Calculated properties

Calculations on Cu (Fm-3m) with LDA yield a cell volume of 43.56 Å³, a number of atoms in the cell of 4 and a volume per atom of 10.89 Å³. Calculations on BaSrAu2Ga2Sn4 (Amm2) with GGA-PBEsol yield a conventional cell volume (20 atoms) of 502.5 Å³. Calculations on HfTaSe₄ (P3̄m1) with rVV10 yield a unit cell volume (Z = 2) of 290.9 Å³. Calculations on MgAg₂F₈ (I422) with PET-MAD-S 1.6 (machine-learned potential) yield a unit cell volume of 283.4 Å³ and a number of atoms in the cell of 22. Calculations on Fe3PtPd4Ni4 (Pmm2) with EAM (force field) yield a unit cell volume of 152.1 Å³ and a number of formula units Z of 1. With r²SCAN, we obtain for AgSnF₆ (P1̄) a unit cell volume of 116.2 Å³, a number of formula units Z of 1 and a volume per atom of 14.53 Å³. Calculations on Pb₅S₃Te₂ (I4̄m2) with GGA-PBE yield a unit cell volume of 821.8 Å³ and a number of formula units Z of 2. Calculations on Tl₂VCS (P6̄m2) with LDA yield a unit cell volume (5 atoms) of 93.65 Å³ and a volume per atom of 18.73 Å³.